We ran r2SCAN+SOC on electron transport in C2H8Li2N10O3 (P-1, #2) (remark: The electrons are so heavy that they may hop rather than move in bands, which the calculation assumes) and found that its highest power factor normalised by the relaxation time at 300 K is 4.5 ×10¹⁰ W/(m K² s), its highest power factor normalised by the relaxation time at 600 K is 4.2 ×10¹⁰ W/(m K² s) and its highest power factor normalised by the relaxation time at 900 K is 3.5 ×10¹⁰ W/(m K² s).

We ran HSE06+SOC on electron transport in AgAlBaF6 (P312, #149) and found that its highest power factor normalised by the relaxation time at 300 K is 3.3 ×10¹⁰ W/(m K² s), its highest power factor normalised by the relaxation time at 600 K is 9.0 ×10¹⁰ W/(m K² s) and its highest power factor normalised by the relaxation time at 900 K is 16 ×10¹⁰ W/(m K² s).

When electron transport in alpha-NaFeO2-type HfN2Sr is calculated with HSE06+SOC, the highest power factor normalised by the relaxation time at 300 K is 9.7 ×10¹⁰ W/(m K² s), the highest power factor normalised by the relaxation time at 600 K is 27 ×10¹⁰ W/(m K² s) and the highest power factor normalised by the relaxation time at 900 K is 48 ×10¹⁰ W/(m K² s).

When p-type carriers in ordered Ga0.5Al0.5Sb (I-42d, #122) is calculated with r2SCAN+SOC (remark: The undoped crystal's own electrons and holes change the coefficient by 10 μV/K or more up to 10¹⁸ per cm³ at 900 K, and the second set's often at heavier doping and lower temperature too. Those values hang on the gap, and on giving electrons and holes the same relaxation time. r2SCAN usually makes a gap too narrow. HSE06 gives these bands a gap of 1.23 eV), the peak τ-scaled power factor σS²/τ at 600 K under the constraint abs(S) ≥ 100 μV K⁻¹ is 16 ×10¹⁰ W/(m K² s) and the peak τ-scaled power factor σS²/τ at 900 K under the constraint abs(S) ≥ 100 μV K⁻¹ is 34 ×10¹⁰ W/(m K² s).

When electron transport in F6Rb3Sc (Fm-3m, #225) is calculated with HSE06+SOC, the peak τ-scaled power factor σS²/τ at 900 K under the constraint abs(S) ≥ 100 μV K⁻¹ is 15 ×10¹⁰ W/(m K² s).

We ran HSE06+SOC on p-type carriers in CaAl2Si2-type As2BaMg2 and found that its peak τ-scaled power factor σS²/τ at 600 K under the constraint abs(S) ≥ 100 μV K⁻¹ is 27 ×10¹⁰ W/(m K² s).

We ran HSE06+SOC on electron transport in CuPPtS2 (Cmc2_1, #36) and found that its highest power factor normalised by the relaxation time at 300 K is 21 ×10¹⁰ W/(m K² s), its highest power factor normalised by the relaxation time at 600 K is 55 ×10¹⁰ W/(m K² s) and its highest power factor normalised by the relaxation time at 900 K is 79 ×10¹⁰ W/(m K² s).

We ran HSE06+SOC on electron transport in HgC4N3H5Cl2 (P2_1/m, #11) and found that its highest power factor normalised by the relaxation time at 300 K is 4.1 ×10¹⁰ W/(m K² s), its highest power factor normalised by the relaxation time at 600 K is 11 ×10¹⁰ W/(m K² s) and its highest power factor normalised by the relaxation time at 900 K is 16 ×10¹⁰ W/(m K² s).

When electron transport in MgMoN2 (P6_3/mmc, #194) is calculated with HSE06+SOC, the highest power factor normalised by the relaxation time at 300 K is 22 ×10¹⁰ W/(m K² s), the highest power factor normalised by the relaxation time at 600 K is 41 ×10¹⁰ W/(m K² s) and the highest power factor normalised by the relaxation time at 900 K is 61 ×10¹⁰ W/(m K² s).

When electron transport in BeMgS2 (I-42d, #122) is calculated with HSE06+SOC, the peak τ-scaled power factor σS²/τ at 300 K under the constraint abs(S) ≥ 100 μV K⁻¹ is 2.7 ×10¹⁰ W/(m K² s), the peak τ-scaled power factor σS²/τ at 600 K under the constraint abs(S) ≥ 100 μV K⁻¹ is 7.5 ×10¹⁰ W/(m K² s) and the peak τ-scaled power factor σS²/τ at 900 K under the constraint abs(S) ≥ 100 μV K⁻¹ is 23 ×10¹⁰ W/(m K² s).

When p-type carriers in InPt2SbTi2 (I-42d, #122) is calculated with r2SCAN+SOC (remark: The undoped crystal's own electrons and holes change the coefficient by 10 μV/K or more up to 10¹⁸ per cm³ at 600 K and up to 10¹⁹ at 900 K, and the second set's often at heavier doping and lower temperature too. Those values hang on the gap, and on giving electrons and holes the same relaxation time), the highest power factor normalised by the relaxation time at 300 K is 11 ×10¹⁰ W/(m K² s), the highest power factor normalised by the relaxation time at 600 K is 24 ×10¹⁰ W/(m K² s) and the highest power factor normalised by the relaxation time at 900 K is 28 ×10¹⁰ W/(m K² s).

We ran r2SCAN+SOC on electron transport in ZnAu2(CN)8·8H2O (P-1, #2) and found that its highest power factor normalised by the relaxation time at 300 K is 6.7 ×10¹⁰ W/(m K² s), its highest power factor normalised by the relaxation time at 600 K is 9.0 ×10¹⁰ W/(m K² s) and its highest power factor normalised by the relaxation time at 900 K is 9.2 ×10¹⁰ W/(m K² s).

We ran HSE06+SOC on electrons in Li4SrP2 (R-3m) and found that its highest power factor normalised by the relaxation time at 300 K is 13 ×10¹⁰ W/(m K² s), its highest power factor normalised by the relaxation time at 600 K is 36 ×10¹⁰ W/(m K² s) and its highest power factor normalised by the relaxation time at 900 K is 63 ×10¹⁰ W/(m K² s).

We ran HSE06+SOC on electron transport in Br3Sc (R-3, #148) and found that its highest power factor normalised by the relaxation time at 300 K is 24 ×10¹⁰ W/(m K² s), its highest power factor normalised by the relaxation time at 600 K is 31 ×10¹⁰ W/(m K² s) and its highest power factor normalised by the relaxation time at 900 K is 30 ×10¹⁰ W/(m K² s).

We ran r2SCAN+SOC on p-type carriers in Ga2HgSe2 (R-3m, #166) and found that its highest power factor normalised by the relaxation time at 300 K is 8.5 ×10¹⁰ W/(m K² s), its highest power factor normalised by the relaxation time at 600 K is 21 ×10¹⁰ W/(m K² s) and its highest power factor normalised by the relaxation time at 900 K is 42 ×10¹⁰ W/(m K² s).

When electrons in Ca2PN3 (Cmce) is calculated with HSE06+SOC, the peak τ-scaled power factor σS²/τ at 300 K under the constraint abs(S) ≥ 100 μV K⁻¹ is 5.2 ×10¹⁰ W/(m K² s).

When p-type carriers in ClNdO (P4/nmm, #129) is calculated with HSE06, the highest power factor normalised by the relaxation time at 300 K is 38 ×10¹⁰ W/(m K² s), the highest power factor normalised by the relaxation time at 600 K is 62 ×10¹⁰ W/(m K² s) and the highest power factor normalised by the relaxation time at 900 K is 73 ×10¹⁰ W/(m K² s).

We ran r2SCAN+SOC on electron transport in F5Sb (C2/c, #15) and found that its highest power factor normalised by the relaxation time at 300 K is 3.8 ×10¹⁰ W/(m K² s), its highest power factor normalised by the relaxation time at 600 K is 10 ×10¹⁰ W/(m K² s) and its highest power factor normalised by the relaxation time at 900 K is 18 ×10¹⁰ W/(m K² s).

We ran r2SCAN+SOC on electron transport in Ba2GaOSb (P2_1/m, #11) (remark: The undoped crystal's own electrons and holes change the coefficient by 10 μV/K or more up to 10¹⁸ per cm³ at 600 K and up to 10¹⁹ at 900 K, and the second set's often at heavier doping and lower temperature too. Those values hang on the gap, and on giving electrons and holes the same relaxation time. r2SCAN usually makes a gap too narrow. HSE06 gives these bands a gap of 0.51 eV) and found that its peak τ-scaled power factor σS²/τ at 600 K under the constraint abs(S) ≥ 100 μV K⁻¹ is 9.3 ×10¹⁰ W/(m K² s).

When electron transport in CuGaSe4Sn (I-4, #82) is calculated with HSE06+SOC, the highest power factor normalised by the relaxation time at 300 K is 5.3 ×10¹⁰ W/(m K² s), the highest power factor normalised by the relaxation time at 600 K is 18 ×10¹⁰ W/(m K² s) and the highest power factor normalised by the relaxation time at 900 K is 33 ×10¹⁰ W/(m K² s).

When electron transport in AlGaSeTe3Zn (P1, #1) is calculated with r2SCAN+SOC, the peak τ-scaled power factor σS²/τ at 300 K under the constraint abs(S) ≥ 100 μV K⁻¹ is 2.8 ×10¹⁰ W/(m K² s) and the peak τ-scaled power factor σS²/τ at 600 K under the constraint abs(S) ≥ 100 μV K⁻¹ is 15 ×10¹⁰ W/(m K² s).

When holes in C12H12Br2CdN2O2 (P-1) is calculated with r2SCAN+SOC (remark: The holes are so heavy that they may hop rather than move in bands, which the calculation assumes), the highest power factor normalised by the relaxation time at 300 K is 7.5 ×10¹⁰ W/(m K² s), the highest power factor normalised by the relaxation time at 600 K is 12 ×10¹⁰ W/(m K² s) and the highest power factor normalised by the relaxation time at 900 K is 13 ×10¹⁰ W/(m K² s).

When p-type carriers in CdS (R3m, #160) is calculated with HSE06+SOC, the highest power factor normalised by the relaxation time at 300 K is 11 ×10¹⁰ W/(m K² s), the highest power factor normalised by the relaxation time at 600 K is 30 ×10¹⁰ W/(m K² s) and the highest power factor normalised by the relaxation time at 900 K is 51 ×10¹⁰ W/(m K² s).

We ran HSE06+SOC on electrons in Ag2HgSiSeS3 (Cm) and found that its peak τ-scaled power factor σS²/τ at 600 K under the constraint abs(S) ≥ 100 μV K⁻¹ is 5.0 ×10¹⁰ W/(m K² s) and its peak τ-scaled power factor σS²/τ at 900 K under the constraint abs(S) ≥ 100 μV K⁻¹ is 11 ×10¹⁰ W/(m K² s).

When p-type carriers in AgO6TaW (R3, #146) is calculated with r2SCAN+SOC, the highest power factor normalised by the relaxation time at 300 K is 27 ×10¹⁰ W/(m K² s), the highest power factor normalised by the relaxation time at 600 K is 30 ×10¹⁰ W/(m K² s) and the highest power factor normalised by the relaxation time at 900 K is 28 ×10¹⁰ W/(m K² s).

When electron transport in Al2Te5 (C2/m, #12) is calculated with HSE06+SOC, the highest power factor normalised by the relaxation time at 300 K is 5.7 ×10¹⁰ W/(m K² s), the highest power factor normalised by the relaxation time at 600 K is 19 ×10¹⁰ W/(m K² s) and the highest power factor normalised by the relaxation time at 900 K is 37 ×10¹⁰ W/(m K² s).

When electron transport in F2MgO6S2 (P-3, #147) is calculated with r2SCAN+SOC, the highest power factor normalised by the relaxation time at 300 K is 3.2 ×10¹⁰ W/(m K² s), the highest power factor normalised by the relaxation time at 600 K is 9.0 ×10¹⁰ W/(m K² s) and the highest power factor normalised by the relaxation time at 900 K is 16 ×10¹⁰ W/(m K² s).

We ran r2SCAN+SOC on p-type carriers in Ca3Se2Te (P-3m1, #164) and found that its highest power factor normalised by the relaxation time at 300 K is 3.3 ×10¹⁰ W/(m K² s), its highest power factor normalised by the relaxation time at 600 K is 7.9 ×10¹⁰ W/(m K² s) and its highest power factor normalised by the relaxation time at 900 K is 13 ×10¹⁰ W/(m K² s).

When p-type carriers in ordered Hg0.5Zn0.5Se (Pna2_1, #33) is calculated with r2SCAN+SOC (remark: The undoped crystal's own electrons and holes change the coefficient by 10 μV/K or more up to 10¹⁸ per cm³ at 600 K and up to 10¹⁹ at 900 K, and the second set's often at heavier doping and lower temperature too. Those values, of which some even have their sign reversed, hang on the gap, and on giving electrons and holes the same relaxation time. r2SCAN usually makes a gap too narrow. HSE06 gives these bands a gap of 0.97 eV), the peak τ-scaled power factor σS²/τ at 300 K under the constraint abs(S) ≥ 100 μV K⁻¹ is 4.9 ×10¹⁰ W/(m K² s) and the peak τ-scaled power factor σS²/τ at 600 K under the constraint abs(S) ≥ 100 μV K⁻¹ is 17 ×10¹⁰ W/(m K² s).

We ran r2SCAN+SOC on p-type carriers in Bi2LaLi3 (P-3m1, #164) (remark: The undoped crystal's own electrons and holes change the coefficient by 10 μV/K or more up to 10¹⁹ per cm³ at 300 K, up to 10²⁰ at 600 K and up to 10²⁰ at 900 K, and the second set's often at heavier doping and lower temperature too. Those values, of which some even have their sign reversed, hang on the overlap, and on giving electrons and holes the same relaxation time. r2SCAN can close a real gap. HSE06 gives these bands no gap) and found that its highest power factor normalised by the relaxation time at 300 K is 5.0 ×10¹⁰ W/(m K² s), its highest power factor normalised by the relaxation time at 600 K is 18 ×10¹⁰ W/(m K² s) and its highest power factor normalised by the relaxation time at 900 K is 39 ×10¹⁰ W/(m K² s).

We ran HSE06+SOC on electrons in Ge2Sb2Se5 (P-3m1) and found that its highest power factor normalised by the relaxation time at 300 K is 9.7 ×10¹⁰ W/(m K² s), its highest power factor normalised by the relaxation time at 600 K is 22 ×10¹⁰ W/(m K² s) and its highest power factor normalised by the relaxation time at 900 K is 28 ×10¹⁰ W/(m K² s).

When holes in ZnTiN2 (I-42d) is calculated with r2SCAN+SOC, the peak τ-scaled power factor σS²/τ at 300 K under the constraint abs(S) ≥ 100 μV K⁻¹ is 19 ×10¹⁰ W/(m K² s).